First-principles data

Compound	Space group	Case	Functional	Result
orthorhombic NiB	Pnma	-	r2SCAN meta-GGA	percent change in lattice parameter a per 1% change in volume 0.39; percent change in lattice parameter b per 1% change in volume 0.32; percent change in lattice parameter c per 1% change in volume 0.29
Ag4RhF7	F-43m	-	r2SCAN meta-GGA	incompressibility 66 GPa
trigonal K₂RhF₆	P-3m1	-	r2SCAN meta-GGA	heat capacity per unit mass at constant volume and 298 K 0.660 kJ/(kg K)
HgCdS2	Pmn21	La on Hg's site	r2SCAN+rVV10 with HSE06 band edges	(0/+) thermodynamic transition level above the valence band edge 1.23 eV; (0/+) thermodynamic transition level below the conduction band edge 0.01 eV